Calculated properties

| Formula | Space group | System | Functional | Remark | Result |
|---|---|---|---|---|---|
| Au3Ag4 | C2/m | (100) surface, 12.3 Å film | r2SCAN+rVV10 | doubtful | density of states within about 0.2 eV of the Fermi energy 0.245 states/eV per atom |
| Mn4ZnGaC2 | P-6m2 | (11-20) surface, 7.1 Å film | r2SCAN | - | density of states within about 0.2 eV of the Fermi energy 0.436 states/eV per atom; spin polarization near EF -4.04 %; highest spin magnetic moment among all atomic sites 3.253 μ_B |